Simulation summary

At the r²SCAN level, InVO$_3$ (Pnma, no. 62) (remark: other calculations of this phase find no net moment) shows a net moment of 2.00 μB/formula unit.

According to GGA-PBEsol, MoTa$_3$Co$_7$Cu (P3m1, no. 156) (remark: another spin order may be lower) has a net moment of 2.97 μB/formula unit.

According to r²SCAN, BaNb$_2$Ni (P4bm, no. 100) (remark: the magnetic order is undecided) has a net moment of 0.03 μB/formula unit.

At the r²SCAN level, KMnGa2As (P4/mmm) shows a net moment of 0.00 μB/formula unit.